Compound  Space group  Case  Functional  Result
ordered In₀.₂₅Al₀.₇₅P₀.₇₅As₀.₂₅  Pmm2, #25  +0.75% (001) biaxial strain  LDA  calculated lowest direct bandgap 1.454 eV
InRu₆V₅  Immm, #71  -  r2SCAN  V 3d PDOS at EF (states/eV/V atom) 1.29; Ru 4d PDOS at EF (states/eV/Ru atom) 0.54; In 5s PDOS at EF (states/eV/In atom) 0.011; In 5p PDOS at EF (states/eV/In atom) 0.12
K₃Pm₂Te₆Tm  C2/m, #12  -  r²SCAN+rVV10  energy separation ΔE to the next valence band 0.00 eV
AgCN  R3m, #160  -  r²SCAN and r²SCAN+rVV10  highest polar LO phonon frequency 2221 cm-1
I41/a BaWO4(001) on P-4m2 Ga2AsP(001) [zincblende (100)]  -  -  r²SCAN+rVV10  W_sep 0.84 J m-2; minimum interfacial distance 2.10 Å; interface dipole potential step ΔV -1.66 eV
GePd₈Ti₂  Immm, #71  -  r2SCAN  ωp 2.28 eV; RMS Fermi velocity 2.70 ×10⁵ m/s; product of electrical resistivity ρ and carrier mean free path λ 31.0 ×10⁻¹⁶ Ω m²; smallest principal plasma frequency 1.49 eV; ωp,max 2.77 eV; best-axis ρλ 18.5 ×10⁻¹⁶ Ω m²
beta-Pt₂Si  -  Cr atom occupying a Si lattice site (site 1 of 2), x_Cr = 16.7%  optB86b-vdW  DOS within ~0.4 eV of EF 0.470 states/eV per atom; spin polarization near EF 48.34 %; total spin moment ms of the cell 2.062 Bohr magnetons; largest atomic spin magnetic moment 2.182 Bohr magnetons
Cu₂S₂Se₂SiZn  Fmm2, #42  -  r2SCAN  K0 79 GPa
I4/mcm CuAl₂(211) deposited on P4/mmm CoPt(001)  -  -  r²SCAN+rVV10  W_sep 4.13 J m-2; minimum interfacial distance 2.43 Å; ΔΦ (CuAl₂ relative to CoPt) -0.97 eV
La2CuO2  I4/mmm  -  PBEsol  formation energy -2.23 eV/atom
Hf₂Rh₃Zn₂  C2/m, #12  -  r2SCAN  intensity reflection coefficient at 450 nm 42 %; intensity reflection coefficient at 550 nm 49 %; intensity reflection coefficient at 633 nm 51 %; intensity reflection coefficient at 650 nm 51 %
P-3m1 CaMg2As2(0001) on Fm-3m Xe(111), fit 2  -  -  r²SCAN+rVV10  W_sep 0.154 J m-2; minimum interfacial distance 3.49 Å; interface dipole potential step ΔV 0.326 eV
Sr2C3  Pnnm  -  PBEsol+D3(BJ)  directionally averaged hole effective mass (harmonic mean) 1.437 mₑ
MnMo₇  P4/mmm, #123  +0.8% (100) biaxial strain  PBEsol  c-axis length 6.224 Å; density 10.09 g/cm³; mean distance to the closest neighbouring atom 2.672 Å; minimum first-shell coordination distance d_min of Mn 2.668 Å; largest Mn–ligand distance in the first coordination shell 2.697 Å; εzz (z normal to the (100) plane) -0.722 %
BiSc(BO3)2  R-3  B vacancy  HSE06  double donor level (2+/+) above Ev 0.85 eV; double donor level (2+/+) below Ec 4.28 eV; transition level (+/3-) above Ev 1.65 eV; transition level (+/3-) below Ec 3.48 eV
Au₂Er₂In  P4/mbm, #127  -  r2SCAN  K0 95 GPa